Q: What does DFT-r2SCAN give for Zr6PtBi2 in #189?
A: The unit cell volume is 205.0 Å³ and the number of formula units Z is 1.

Task: estimate the DFT-HSE06 result for Pb2ZrNbO6 in #160.
Answer: unit cell volume (hexagonal axes, Z = 3) 418.1 Å³

Q: What does DFT-r2SCAN give for Fe6P2H in #225?
A: The unit-cell volume is 389.2 Å³, the number of atoms in the cell is 36 and the volume per atom is 10.81 Å³.

Q: What does DFT-PBEsol give for Ir2GeSi in #31?
A: The volume of the conventional unit cell is 117.7 Å³ and the number of formula units Z is 2.

Q: What does DFT-r2SCAN give for Li3Be2(PO4)F4 in R3?
A: The unit cell volume (hexagonal axes, 126 atoms) is 1278 Å³.

Task: estimate the DFT-r2SCAN result for Ti4C3N in #221.
Answer: conventional cell volume 79.60 Å³, number of formula units Z 1 and volume per atom 9.950 Å³

Task: estimate the DFT (LDA) result for BiSeI (bismuth selenoiodide) in #62.
Answer: unit cell volume (Z = 4) 374.9 Å³ and volume per atom 31.25 Å³

Q: What does r2SCAN+rVV10 give for SbNS2Cl6 in #71?
A: The volume of the conventional unit cell (20 atoms) is 504.0 Å³ and the volume per atom is 25.20 Å³.

Task: estimate the r2SCAN+U result for CeSc3(BO3)4 in R32.
Answer: cell volume (hexagonal axes) 664.8 Å³, number of atoms in the cell 60 and volume per atom 11.08 Å³

Q: What does MACE-MPA-0 (machine-learned potential) give for NaAcPb2Se2S2 in Imm2?
A: The conventional cell volume (Z = 2) is 458.0 Å³.

Task: estimate the DFT-PBE result for K2CuNbS4 in #70.
Answer: cell volume (64 atoms) 1761 Å³ and volume per atom 27.52 Å³

Task: estimate the DFT-r2SCAN result for Pd3Se2 in #155.
Answer: unit cell volume (hexagonal axes, Z = 3) 283.6 Å³